Simulation summary

At the BEEF-vdW level, AlB2-type vanadium diboride [P6/mmm, No. 191] (compare: elements) shows a DFT formation energy E_form (BEEF-vdW) of -0.739 eV atom⁻¹ and a Bayesian error estimate for the energy of formation (BEEF-vdW) of 0.108 eV atom⁻¹. Experiment gives it a formation enthalpy of -48.7 kcal/mol (298 K).